Task: estimate the r²SCAN result for Zn₃Ge₃P₃SbAs₂ in Cm.
Answer: cell volume V (24 atoms) 534.8 Å³

Q: What does r²SCAN give for Ca2Fe2SbO8 in C2?
A: The volume of the unit cell (Z = 2) is 326.0 Å³ and the volume per atom is 12.54 Å³.